Formula  Space group  Method  Remark  Result
Zr₃Se₂S₄  P-1  CHGNet 0.3.0+D3(BJ) (machine-learned potential)  -  unit cell volume (Z = 1) 209.4 Å³; volume per atom 23.26 Å³
scheelite zirconium germanate  -  rev-vdW-DF2  -  unit cell volume (24 atoms) 256.1 Å³; volume per atom 10.67 Å³
Ag2BiSbO4  C2  PBEsol  doubtful: two programs disagree under PBEsol  unit cell volume 281.2 Å³; number of atoms in the cell 16
Sc₂InN  P6₃/mmc  PET-MAD-S 1.6 (machine-learned potential)  -  unit cell volume 135.8 Å³; number of atoms in the cell 8
TaWMo3P5  P3m1  PBEsol  -  unit cell volume (10 atoms) 144.3 Å³
rubidium lithium molybdate  I-4  PBEsol  -  unit cell volume 257.3 Å³; number of formula units Z 2
LiPd2F6  C2/c  r2SCAN  -  unit cell volume 433.1 Å³; number of formula units Z 4
BaTlAsP₆  P2₁/m  r2SCAN  -  unit cell volume (Z = 2) 498.8 Å³; volume per atom 27.71 Å³
Li2AuCuTe2  P-6m2  r2SCAN  -  unit cell volume 134.3 Å³; number of formula units Z 1; volume per atom 22.38 Å³
Fe₂In₃GaSe₈  C2  PBEsol  -  unit cell volume 722.9 Å³; number of atoms in the cell 28
ZrVMo₂  P2/m  PBE  -  unit cell volume (Z = 1) 66.30 Å³
Cs2PbF2I4  I4/mmm  HSE06  -  unit cell volume (Z = 2) 775.5 Å³
HfSCl  Pmmn  HSE06+D3  -  unit cell volume 124.6 Å³; number of atoms in the cell 6
Re₄S₃Te₅  P3m1  rev-vdW-DF2  -  unit cell volume 263.8 Å³; number of formula units Z 1
SnTi₂O₆  C2  rigid-ion Morse (force field)  doubtful  unit cell volume 372.7 Å³; number of formula units Z 2
Ag5FBr4  I4/mmm  WC  -  unit cell volume 446.5 Å³; number of formula units Z 2; volume per atom 22.32 Å³